Computed values

With HSE06+D3(BJ), we obtain for InGeSbS (space group P3m1) a volume of 27 Å³ per atom. Calculations on Zn2SnS4 (space group I-4) with PBEsol yield a volume of 22 Å³ per atom. With r²SCAN, we obtain for RuIrZn6 (space group Pmm2) a volume of 14 Å³ per atom. Calculations on NiCoPd2Te6 (space group R3) with r²SCAN yield a volume of 23 Å³ per atom. Calculations on Sc2Pd2Pb (space group P4/mbm) (-3% biaxial strain in the (110) plane) with r²SCAN yield a volume of 19 Å³ per atom. With r2SCAN+rVV10, we obtain for C₁₄H₁₆CdN₂O₆ (space group P2₁/c) a volume of 9 Å³ per atom. With PBEsol, we obtain for the vanadium iridium germanide V₆IrGe (space group Pm3̄) a volume of 13 Å³ per atom. With PBEsol, we obtain for the lanthanum lutetium niobium oxide LaLuNb₂O₈ (space group I4̄) a volume of 13 Å³ per atom. With SCAN+rVV10, we obtain for double perovskite Ba₂YSbO₆ a volume of 15 Å³ per atom. With HSEsol, we obtain for intermetallic Nb₂Mo₃ (space group R3̄m) a volume of 16 Å³ per atom. With r²SCAN, we obtain for the molybdenum tungsten nitride Mo₃WN₂ (space group Pmm2) (uniaxial strain ε = -1% along [001]) a volume of 12 Å³ per atom. Calculations on LiMgLa₂Ru₂Si₄ (space group C222) (biaxial ε_∥ = +3%, (001) plane) with HSE06 yield a volume of 19 Å³ per atom.